Calculated properties

r2SCAN+rVV10 predicts that NaSc(CN2)2 [P2/m] has a total magnetic moment of 0.00 μB/formula unit. r2SCAN meta-GGA gives ZrTiCu [#107] a total magnetic moment of 0.00 μB/formula unit.